{"compound": "SrYCr2O8", "space_group": "I-4m2", "method": "PBEsol+DMFT", "largest lasting moment of a d shell in the paramagnet [μB]": 0.813, "largest instantaneous moment of a d shell [μB]": 1.774}
{"compound": "tetragonal GeNiZr", "space_group": "P4/nmm", "system": "at 5 GPa", "method": "PBEsol+DMFT", "largest lasting moment of a d shell in the paramagnet [μB]": 0.113, "largest instantaneous moment of a d shell [μB]": 1.003, "mass enhancement of the quasiparticles": 1.294}
{"compound": "triclinic CuO7Rb4Si2", "space_group": "P-1", "system": "V_O^0 (site 4 of 4), 28-atom simulation cell", "method": "PBEsol+DMFT", "largest lasting moment of a d shell in the paramagnet [μB]": 0.858, "largest instantaneous moment of a d shell [μB]": 0.948}
{"compound": "tetragonal Ir2TaV", "space_group": "P4/mmm", "system": "P4/mmm-ordered, unlike-pair fraction 0%", "method": "PBEsol+DMFT", "largest lasting moment of a d shell in the paramagnet [μB]": 0.380, "largest instantaneous moment of a d shell [μB]": 1.879, "mass enhancement of the quasiparticles": 1.219}